DFT results

DFT-r2SCAN run on NaTlCrCl4 [Pmmm, orthorhombic] finished: magnetic moment per formula unit = 0.00 μB
DFT-r2SCAN run on PdGa4 [Im-3m] finished: total magnetization per formula unit = 0.00 Bohr magnetons
DFT-r2SCAN run on Sc5Co2Ir [I4/mcm, tetragonal] finished: total magnetic moment = 0.00 μB/formula unit
DFT-r2SCAN run on VCu5Al2 [P4/mmm, tetragonal] finished: magnetic moment per formula unit = 0.00 μB
WC run on CoH [Fm-3m, cubic] (remark: other calculations of this phase find no net moment) finished: net moment = 1.17 μB/formula unit
optB86b-vdW run on AuSe2Cl [Cmcm, orthorhombic] finished: net magnetic moment = 0.00 μB/formula unit
DFT-r2SCAN run on Y5Os4Si14 [P21/c, monoclinic] finished: magnetic moment = 0.00 μB per formula unit
r2SCAN+rVV10 run on BaSrCu2 [P-6m2, hexagonal] finished: total magnetic moment per formula unit = 0.00 μB